Zn4Ni4Ca3 [I-43m] was studied in DFT (r2SCAN), where its cell volume per atom equals 17.9 Å3/atom. Within DFT (r2SCAN), the 121Sb Mössbauer spectrum of Ni12VSb3 [P4/mmm] is found to have an average isomer shift relative to InSb of 3.18 mm/s. Within MACE-MPA-0 (machine-learned potential), Ir2FeW [P4/mmm] is found to have a lowest zone-centre optic mode frequency (negative when imaginary) of 100.5 1/cm. Within r²SCAN+D3(BJ), TiZr2S3H3Br3 [Cm] is found to have a lowest zone-centre optic mode frequency (negative when imaginary) of 127.7 1/cm. Within hybrid DFT (HSE06), WZrBaO6 [P-31c] is found to have a theoretical smallest valence-to-conduction band separation at the same k-point of 4.91 eV, a theoretical band gap including spin-orbit coupling of 4.83 eV and a theoretical direct band gap with SOC of 4.83 eV. Within DFT (PBEsol), Be2CuBS4 [Pmn21] is found to have a modulus of rigidity of 67 GPa and a Young's modulus of elasticity of 166 GPa. Within HSE06+SOC, electrons in BaAl2Si2O8 [P21/c] is found to have a maximum S²σ/τ at 300 K of 2.9 ×10¹⁰ W/(m K² s), a maximum S²σ/τ at 600 K of 7.9 ×10¹⁰ W/(m K² s) and a maximum S²σ/τ at 900 K of 15 ×10¹⁰ W/(m K² s). Within DFT (r2SCAN), AuCu [C2/m] is found to have a worst-axis resistivity scaling figure of merit ρ0 × λ of 11.5 ×10⁻¹⁶ Ω m².